Compound, Symmetry, Method, Remark, "Energy of mixing ΔE_mix (reference states: AgHgPS4 and AgHgPSe4, both in space group Pc) [meV/atom]"
Ag2Hg2P2Se7S, P1, PBEsol+D3(BJ), doubtful: it includes the strain energy of another functional's geometry, 3.067